First-principles data

formula & space group & functional & result \\
\hline
delafossite CuRhO2 & - & SevenNet-0 (machine-learned potential) & unit cell volume (hexagonal axes) 146.4 Å³; number of formula units Z 3; volume per atom 12.20 Å³ \\
rhombohedral AgAl31O48 & R3, No. 146 & DFT (r2SCAN) & unit cell volume (hexagonal axes) 2069 Å³; number of atoms in the cell 240 \\